* tetragonal Nb2Co2AlBi (I-42d), at 300 K: r²SCAN ω at 50% κ_ph accumulation 63 cm-1, ω at 90% κ_ph accumulation 137 cm-1
* Cu2Cr3TiS8 (R-3m), at 300 K: r²SCAN ω at 50% κ_ph accumulation 43 cm-1, ω at 90% κ_ph accumulation 112 cm-1